DFT results

Task: estimate the r²SCAN result for the praseodymium zinc tungsten nitride PrZn3WN5 [P21].
Answer: unit cell volume (20 atoms) 271.0 Å³

Task: estimate the PBEsol result for Zr8Au4ZnHg3 intermetallic [Immm].
Answer: conventional cell volume 619.0 Å³ and number of formula units Z 2

Task: estimate the PBEsol result for the barium tantalum oxide BaTa7O9 [P4/mmm].
Answer: unit cell volume 215.0 Å³ and number of formula units Z 1

Q: What does PBEsol give for the potassium silver titanium selenide K2Ag2TiSe4 [C222]?
A: The cell volume V is 479.7 Å³, the number of atoms in the cell is 18 and the volume per atom is 26.65 Å³.

Task: estimate the GFN1-xTB (tight binding) result for bcc wolfram.
Answer: cell volume V 34.18 Å³ and number of atoms in the cell 2

Q: What does r2SCAN+SOC give for CsWBr6 [R-3m]?
A: The unit cell volume (hexagonal axes) is 843.0 Å³, the number of formula units Z is 3 and the volume per atom is 35.13 Å³.

Task: estimate the PET-MAD-S 1.6 (machine-learned potential) result for In2GaAl3N6 [Cm].
Answer: unit cell volume 291.1 Å³ and number of formula units Z 2

Q: What does r²SCAN give for ScPt2Zn [I-4m2]?
A: The volume of the conventional unit cell (8 atoms) is 126.1 Å³.

Task: estimate the MACE-MPA-0 (machine-learned potential) result for the lanthanum lead oxide La4Pb2O [I4/mmm].
Answer: unit cell volume 424.5 Å³, number of formula units Z 2 and volume per atom 30.32 Å³

Task: estimate the PET-OMat-S (machine-learned potential) result for half-Heusler SnCoV.
Answer: cell volume V 195.5 Å³ and number of formula units Z 4

Q: What does r²SCAN give for the sodium tungsten nitride NaWN2 [P63/mmc]?
A: The volume of the unit cell (8 atoms) is 87.92 Å³.

Task: estimate the r²SCAN result for ScCo5Ga7 intermetallic [Imm2].
Answer: cell volume V (26 atoms) 352.6 Å³

Q: What does r²SCAN give for triiron silicide (Fe3Si) [P63/mmc]?
A: The cell volume (8 atoms) is 91.60 Å³.

Task: estimate the r2SCAN+rVV10 result for NaInSn2 intermetallic [P212121].
Answer: cell volume V (16 atoms) 471.8 Å³

Q: What does r²SCAN give for the cobalt scandium oxide CoSc3O6 [R-3]?
A: The unit cell volume (hexagonal axes, Z = 6) is 658.2 Å³ and the volume per atom is 10.97 Å³.

Q: What does r²SCAN give for the copper gallium oxide CuGa3O6 [R3]?
A: The cell volume V (hexagonal axes, Z = 3) is 288.6 Å³ and the volume per atom is 9.620 Å³.

Task: estimate the r2SCAN-L result for WMoSrBaO8 [I-4m2].
Answer: volume of the unit cell (24 atoms) 432.8 Å³ and volume per atom 18.03 Å³

Task: estimate the r²SCAN result for Al2PSb [R3m].
Answer: cell volume V (hexagonal axes) 594.3 Å³ and number of formula units Z 6

Task: estimate the LDA result for palladium diantimonide (PdSb2) [Pa-3].
Answer: unit cell volume (Z = 4) 262.4 Å³ and volume per atom 21.86 Å³

Q: What does r²SCAN give for LiNi12B6 [R-3m]?
A: The unit cell volume (hexagonal axes, Z = 3) is 555.2 Å³ and the volume per atom is 9.740 Å³.

Task: estimate the r²SCAN result for Na2MnCr2Se6 [C2/m].
Answer: cell volume V (22 atoms) 488.6 Å³

Task: estimate the r2SCAN+rVV10 result for the barium cadmium sulfide Ba2CdS3 [Pnma].
Answer: unit cell volume 669.8 Å³ and number of formula units Z 4

Task: estimate the r2SCAN+rVV10 result for LiNa2SbS4 [P-42m].
Answer: cell volume 284.4 Å³ and number of formula units Z 1

Q: What does LDA give for ScCoAl2 [P4/mmm]?
A: The unit-cell volume is 57.83 Å³ and the number of formula units Z is 1.

Q: What does r²SCAN give for the iron gallium germanide Fe15GaGe4 [P4/mmm]?
A: The unit cell volume is 244.6 Å³, the number of formula units Z is 1 and the volume per atom is 12.23 Å³.

Q: What does PBEsol give for the francium cesium platinum hydride Fr3CsPt2H4 [Amm2]?
A: The unit-cell volume is 514.4 Å³ and the number of formula units Z is 2.

Task: estimate the r²SCAN result for LiAcS2O8 [P-3m1].
Answer: conventional cell volume (Z = 1) 160.9 Å³

Q: What does r2SCAN+rVV10 give for Cd4Mn5SbTe8 [I-4m2]?
A: The unit cell volume (Z = 2) is 1167 Å³ and the volume per atom is 32.41 Å³.

Task: estimate the r²SCAN result for the cesium calcium chloride Cs2CaCl4 [I4/mmm].
Answer: volume of the conventional unit cell 501.2 Å³ and number of formula units Z 2

Task: estimate the SevenNet-0 (machine-learned potential) result for FeIrPtGa [F-43m].
Answer: unit cell volume 228.8 Å³ and number of formula units Z 4

Q: What does SG4 give for In5P3As2 [C2]?
A: The unit cell volume is 526.9 Å³, the number of formula units Z is 2 and the volume per atom is 26.35 Å³.

Task: estimate the EAM (force field) result for Ti4FeAl5 intermetallic [P4/mmm] (remark: doubtful: it relaxed to a cell whose proportions differ from the given one's by over 8%).
Answer: volume of the unit cell (Z = 1) 168.6 Å³